DFT results

orthorhombic ScFeCo in Imma by r2SCAN -> second-order elastic constant C44 82.5 GPa, second-order elastic constant C55 82.8 GPa, second-order elastic constant C66 58.1 GPa
cubic CeMg₃ in Fm3̄m by r2SCAN -> second-order elastic constant C11 62.1 GPa, second-order elastic constant C12 24.4 GPa, second-order elastic constant C44 42.0 GPa
orthorhombic Sc₄BiS₂ in Cmcm by r2SCAN -> second-order elastic constant C11 156 GPa, second-order elastic constant C12 62.5 GPa, second-order elastic constant C13 51.7 GPa, second-order elastic constant C22 118 GPa, second-order elastic constant C23 73.7 GPa, second-order elastic constant C33 140 GPa
tetragonal SrPt₂GeSi in P4/nmm by r2SCAN -> second-order elastic constant C11 180 GPa, second-order elastic constant C12 71.4 GPa, second-order elastic constant C13 107 GPa, second-order elastic constant C33 169 GPa, second-order elastic constant C44 53.4 GPa, second-order elastic constant C66 19.9 GPa